At the DFT (r2SCAN) level, LaCoIr2Al4 (R-3m) shows a D(EF) with spin-orbit interaction of 0.38 per eV per atom and a cohesive energy with SOC of 5.24 eV/atom.